First-principles data

Q: What does DFT-r2SCAN give for NiFe2ZnN (space group P4/mmm)?
A: The conventional cell volume (Z = 1) is 54.07 Å³.

Task: estimate the DFT (LDA) result for PtRu3 (space group Pm-3m).
Answer: conventional cell volume 54.02 Å³ and number of atoms in the cell 4

Task: estimate the DFT-r2SCAN result for SrYHf2N4 (space group Imma).
Answer: unit cell volume 431.4 Å³, number of formula units Z 4 and volume per atom 13.48 Å³

Q: What does WC give for BaAg2As2 (space group I4/mmm)?
A: The volume of the conventional unit cell (Z = 2) is 229.9 Å³ and the volume per atom is 22.99 Å³.